DFT results

tetragonal In₂WO₆ (P4₂/mnm), valence-band holes | HSE06 with spin–orbit coupling | Seebeck coefficient α for a doping density of 1e+18/cm³ at 900 K 752 μV/K | Seebeck coefficient α for a doping density of 1e+19/cm³ at 900 K 554 μV/K | Seebeck coefficient α for a doping density of 1e+20/cm³ at 900 K 358 μV/K | Seebeck coefficient α for a doping density of 1e+21/cm³ at 900 K 182 μV/K
trigonal SrCd₂P₂ (P3̄m1), n-type carriers | r²SCAN with spin–orbit coupling | Seebeck coefficient α for a doping density of 1e+18/cm³ at 900 K -568 μV/K | Seebeck coefficient α for a doping density of 1e+19/cm³ at 900 K -373 μV/K | Seebeck coefficient α for a doping density of 1e+20/cm³ at 900 K -199 μV/K | Seebeck coefficient α for a doping density of 1e+21/cm³ at 900 K -102 μV/K
orthorhombic Ag₂Si₂O₅ (Pbcn), valence-band holes | HSE06 with spin–orbit coupling | Seebeck coefficient α for a doping density of 1e+18/cm³ at 900 K 802 μV/K | Seebeck coefficient α for a doping density of 1e+19/cm³ at 900 K 604 μV/K | Seebeck coefficient α for a doping density of 1e+20/cm³ at 900 K 405 μV/K | Seebeck coefficient α for a doping density of 1e+21/cm³ at 900 K 207 μV/K
rhombohedral Bi₂Ge₃Te₆ (R3̄m), n-type carriers | r²SCAN with spin–orbit coupling (remark: The undoped crystal's own electrons and holes change the coefficient by 10 μV/K or more up to 10¹⁹ per cm³ at 300 K, up to 10¹⁹ at 600 K and up to 10²⁰ at 900 K, and the second set's often at heavier doping and lower temperature too. Those values, of which some even have their sign reversed, hang on the gap, and on giving electrons and holes the same relaxation time. r2SCAN usually makes a gap too narrow. HSE06 gives these bands a gap of 0.19 eV) | Seebeck coefficient α for a doping density of 1e+20/cm³ at 900 K -84 μV/K | Seebeck coefficient α for a doping density of 1e+21/cm³ at 900 K -125 μV/K
pyrite-type ZnO₂, n-type carriers | HSE06 with spin–orbit coupling | Seebeck coefficient α for a doping density of 1e+18/cm³ at 900 K -837 μV/K | Seebeck coefficient α for a doping density of 1e+19/cm³ at 900 K -639 μV/K | Seebeck coefficient α for a doping density of 1e+20/cm³ at 900 K -440 μV/K | Seebeck coefficient α for a doping density of 1e+21/cm³ at 900 K -240 μV/K
hexagonal LiBaSb (P6₃/mmc), valence-band holes | HSE06 with spin–orbit coupling | Seebeck coefficient α for a doping density of 1e+18/cm³ at 900 K 533 μV/K | Seebeck coefficient α for a doping density of 1e+19/cm³ at 900 K 354 μV/K | Seebeck coefficient α for a doping density of 1e+20/cm³ at 900 K 173 μV/K | Seebeck coefficient α for a doping density of 1e+21/cm³ at 900 K 57 μV/K
triclinic Sr₂P₄O₁₂·6H₂O (P1̄), valence-band holes | r²SCAN with spin–orbit coupling (remark: The holes are so heavy that they may hop rather than move in bands, which the calculation assumes) | Seebeck coefficient α for a doping density of 1e+18/cm³ at 900 K 823 μV/K | Seebeck coefficient α for a doping density of 1e+19/cm³ at 900 K 625 μV/K | Seebeck coefficient α for a doping density of 1e+20/cm³ at 900 K 427 μV/K | Seebeck coefficient α for a doping density of 1e+21/cm³ at 900 K 230 μV/K
cubic NaClO₃, valence-band holes | r²SCAN with spin–orbit coupling (remark: The holes are so heavy that they may hop rather than move in bands, which the calculation assumes) | Seebeck coefficient α for a doping density of 1e+18/cm³ at 900 K 853 μV/K | Seebeck coefficient α for a doping density of 1e+19/cm³ at 900 K 654 μV/K | Seebeck coefficient α for a doping density of 1e+20/cm³ at 900 K 456 μV/K | Seebeck coefficient α for a doping density of 1e+21/cm³ at 900 K 255 μV/K